According to r2SCAN, scheelite-type LiYbF4 has a conventional cell volume (Z = 4) of 276.2 Å³.
At the r2SCAN+rVV10 level, CsRbPdI4 (No. 119) shows a conventional cell volume of 654.2 Å³, a number of atoms in the cell of 14 and a volume per atom of 46.73 Å³.